Simulation summary

CuPN₂(102) surface (I4̄2d) by DFT-r2SCAN → workfunction 5.5 eV
SmPdGa(101) surface (Pnma), Sm-terminated, with Pd, Sm and Ga beneath by DFT-r2SCAN → workfunction 3.0 eV
Zr₈Co₂IrCu(010) surface (C222), terminated by 4 Zr, with 2 Zr beneath by DFT-r2SCAN → workfunction 3.5 eV
MnRuSn (Pnma), (210) surface by DFT-r2SCAN → workfunction 4.4 eV
SmZn₂Al₂(001) surface (I4/mmm), terminated by a half layer of Sm, with Zn beneath by DFT-r2SCAN → workfunction 2.9 eV
Nb₅Mo₃(110) surface (P4/mmm), 6.8 Å thin film by DFT-r2SCAN → workfunction 4.6 eV
LuMgZn₂(331) surface (Fm3̄m) by DFT-r2SCAN → workfunction 3.9 eV
UPtGe(001) surface (Imm2), terminated by 2 Pt, with U beneath by DFT-r2SCAN → workfunction 4.4 eV